Crystal & Space group & Theory & Heat of formation [eV/atom] \\
\hline
CaCuAl4Ge2 & R-3m & PBEsol & -0.32 \\
Ba3Ag8Zn3 & #71 & r2SCAN & -0.17 \\
LaSbSiO6 & #149 & r2SCAN & -2.69 \\
K2MgHfTe4 & #10 & r²SCAN+rVV10 & -1.14 \\